{"formula": "Y2SnN2", "sg": "I4/mmm", "xc": "MACE-MPA-0 (machine-learned potential)", "remark": "doubtful: it relaxed to a cell whose proportions differ from the given one's by over 8%", "cell volume (10 atoms) [Å³]": 184.5}
{"formula": "orthorhombic Ba₃Ag₄Bi₄", "sg": "Immm", "xc": "r2SCAN+rVV10", "conventional cell volume [Å³]": 652.7, "number of atoms in the cell": 22, "volume per atom [Å³]": 29.67}
{"formula": "ErCrO4", "sg": "I41/amd", "xc": "r2SCAN+U", "unit cell volume (24 atoms) [Å³]": 307.2}
{"formula": "trigonal TiN₂O₆F₂", "sg": "P3̄", "xc": "HSE06+D3", "cell volume [Å³]": 123.4, "number of atoms in the cell": 11}
{"formula": "tetragonal CdPb₂S₂Se", "sg": "I4/mmm", "xc": "DFT-PBEsol", "volume of the unit cell [Å³]": 294.1, "number of formula units Z": 2}
{"formula": "wurtzite AlP", "sg": "P63mc", "xc": "DFT-PBE", "unit cell volume [Å³]": 83.54, "number of atoms in the cell": 4, "volume per atom [Å³]": 20.88}
{"formula": "Sr2TiSnO6", "sg": "I4/m", "xc": "DFT-r2SCAN", "volume of the unit cell (Z = 2) [Å³]": 251.5}
{"formula": "orthorhombic Ho₃Mn₅Au₄Cu₂", "sg": "Pmmn", "xc": "DFT-PBE", "cell volume [Å³]": 518.0, "number of atoms in the cell": 28}
{"formula": "Ga2AlBSb4", "sg": "I-42m", "xc": "DFT-r2SCAN", "unit cell volume [Å³]": 415.0, "number of atoms in the cell": 16}
{"formula": "rhombohedral CaTa₂O₆", "sg": "R3", "xc": "r2SCANh", "unit cell volume (hexagonal axes, 27 atoms) [Å³]": 352.4, "volume per atom [Å³]": 13.05}
{"formula": "SrBe3O4", "sg": "P-62c", "xc": "DFT-r2SCAN", "conventional cell volume [Å³]": 162.7, "number of atoms in the cell": 16}
{"formula": "orthorhombic NaBiSn₂O₆", "sg": "Cmm2", "xc": "MACE-MPA-0 (machine-learned potential)", "remark": "doubtful", "cell volume V [Å³]": 280.3, "number of atoms in the cell": 20}
{"formula": "orthorhombic CoNiB", "sg": "Fmmm", "xc": "SCAN", "remark": "doubtful", "volume of the conventional unit cell (24 atoms) [Å³]": 204.9}
{"formula": "Sc2Co2Zn", "sg": "Immm", "xc": "SG4", "conventional cell volume (10 atoms) [Å³]": 151.8, "volume per atom [Å³]": 15.18}
{"formula": "monoclinic Nb₃PdPt₆Au₂", "sg": "Cm", "xc": "DFT-r2SCAN", "cell volume (Z = 4) [Å³]": 769.4}
{"formula": "cubic Fe₃AlH", "sg": "Pm3̄m", "xc": "PET-OMat-S (machine-learned potential)", "volume of the conventional unit cell (Z = 1) [Å³]": 49.83}
{"formula": "orthorhombic Y₃Cu₄Sn₂Si₂", "sg": "Immm", "xc": "DFT-r2SCAN", "unit cell volume (22 atoms) [Å³]": 409.6}
{"formula": "trigonal NaLi₂YP₂", "sg": "P3̄m1", "xc": "MACE-MPA-0 (machine-learned potential)", "unit cell volume (6 atoms) [Å³]": 108.4}
{"formula": "orthorhombic NbWMo", "sg": "Fmm2", "xc": "DFT-r2SCAN", "unit cell volume [Å³]": 196.8, "number of formula units Z": 4}
{"formula": "orthorhombic CdFeF₅", "sg": "Immm", "xc": "DFT-r2SCAN", "volume of the conventional unit cell [Å³]": 202.4, "number of atoms in the cell": 14}
{"formula": "trigonal YHBrI", "sg": "P3̄m1", "xc": "r2SCAN+D3(BJ)", "unit cell volume [Å³]": 194.6, "number of formula units Z": 2}
{"formula": "orthorhombic AlScIn₂N₄", "sg": "Cmmm", "xc": "r2SCAN+D3(BJ)-ATM+SOC", "unit cell volume (16 atoms) [Å³]": 179.7}
{"formula": "tetragonal CaZn₃O₄", "sg": "P4̄m2", "xc": "DFT (LDA)", "cell volume [Å³]": 98.94, "number of formula units Z": 1}
{"formula": "NbMnB", "sg": "P-62m", "xc": "DFT-r2SCAN", "volume of the unit cell (Z = 3) [Å³]": 99.18}